[r²SCAN+rVV10] Ba2Ag3InBi4 intermetallic (P-4m2, no. 115): conventional cell volume (Z = 1) = 301.6 Å³
[rVV10] SiH2Br2 (C2/c, no. 15): conventional cell volume (40 atoms) = 863.9 Å³, volume per atom = 21.60 Å³
[PET-OMat-S+D3(BJ) (machine-learned potential)] Cu2ZnI2Cl2 (Cmm2): conventional cell volume (14 atoms) = 354.4 Å³
[r²SCAN+rVV10] NaRaF3 (R-3c): conventional cell volume (hexagonal axes, 30 atoms) = 469.2 Å³